Computed values

Q: What does PET-OMat-S (machine-learned potential) give for AgNiAu3Sn (R3m, rhombohedral)?
A: The conventional cell volume (hexagonal axes) is 334.3 Å³ and the number of formula units Z is 3.

Q: What does hybrid DFT (HSE06) give for CsTl4F5 (R-3m, rhombohedral)?
A: The conventional cell volume (hexagonal axes) is 709.2 Å³ and the number of atoms in the cell is 30.